compound & space group & theory & lowest ω$_{opt}$(Γ) (< 0 if imaginary) [1/cm] & average linear thermal expansion coefficient at 300 K [ppm/°C] & Grüneisen constant γ at 300 K & isobaric heat capacity at 300 K [J/(mol K)] & entropy S at T = 298.15 K [J/(mol K)] \\
\hline
Au$_{2}$Ag & No. 71 & r2SCAN & 64.49 & 17.75 & 3.101 & 77.67 & 142.29 \\